With r2SCAN+U, we obtain for CoI2O9 (P-3c1) a cell volume V of 256.8 Å³ and a number of atoms in the cell of 24. With GGA-PBEsol, we obtain for yttrium lutetium cobalt carbide (YLu₃Co₄C₄) (I4̄2m, #121) a cell volume V (24 atoms) of 334.3 Å³ and a volume per atom of 13.93 Å³. With r2SCAN meta-GGA, we obtain for GaSiSe (R-3m) a cell volume V (hexagonal axes, 18 atoms) of 430.7 Å³. With r2SCAN meta-GGA, we obtain for NaSr7Zn8O16 (Cm) a cell volume V (64 atoms) of 871.7 Å³.